First-principles data

At the r2SCAN+rVV10 with HSE06 band edges level, Mo on Se's site in 3R-MoSe2 [R3m] (site 3a at 0 0 0.42, in the growth that favours it most) shows a formation energy with Fermi level at valence band top (charge +2) of 3.51 eV, a formation energy with Fermi level at valence band top (charge +1) of 3.33 eV, a formation energy with Fermi level at valence band top (charge 0) of 3.58 eV and a formation energy with Fermi level at valence band top (charge -1) of 4.26 eV.